First-principles data

crystal  symmetry  functional  remark  net magnetic moment [μB per formula unit]
Cd2Sn2SbAs3  #5  r²SCAN+rVV10  -  0.00
SrCuFeCoF8  Cmm2  PBEsol  another spin order may be lower  8.00
CaRuBeH6  P3m1  r2SCAN  -  0.00
Y2FeAl3  #166  LDA  -  1.85
YOsO4  P-1  HSE06  -  0.00
Cr2OSe2  I4/mmm  r²SCAN+rVV10  -  0.00
Fe2NiPd6  #69  r2SCAN  -  9.41
rhodium monotelluride  #164  r²SCAN+D4  -  0.00
TmAu  Pm-3m  PBE  other calculations of this phase find no net moment  1.33
TlLuSe2  #194  vdW-DF-cx  -  0.00
Ba2YWO6  #12  r²SCAN+U  -  0.00
Ca2HgO2(O2)  R-3m  r2SCAN  -  0.00
BaIn2SiTeS5  #144  HSE06+D3  -  0.00
MnPtNi6  #225  PBEsol  another spin order may be lower  7.55
V3Se4Te2  P-6m2  rev-vdW-DF2  another spin order may be lower  2.66
AgGaSi2As2P2  #5  r2SCAN  -  0.00
AgInI4  #5  PBE  -  0.00
BaSr4S5  #166  r²SCANh  -  0.00
SrB2S4  P21/c  r²SCAN+rVV10  -  0.00
α-CoSn3  -  r2SCAN  -  0.00
double perovskite barium magnesium tungstate  -  r2SCAN  -  0.00
Na3Ag3Zn2NiO6  #157  vdW-DF2  another spin order may be lower  2.79
CrCu7  #225  r2SCAN  -  4.2
Fr2TlBr5  #123  r²SCAN+rVV10  -  0.00
Hf2ReMn3  #194  r2SCAN  -  0.00
Ta2Ti2CN3  #6  r2SCAN  another spin order may be lower  2.24
SrBi2FeO6  #146  r²SCAN+U  -  4.01
Na2FeOsO6  #14  r2SCAN  -  4.0
CaFeOTe  #11  PBEsol  -  0.00
BaCu4Al  Cmmm  r2SCAN  -  0.00
Ba3In2O5ClF  #107  r2SCAN  -  0.00
HfMnSi  Pnma  PBE  other calculations of this phase find no net moment  1.53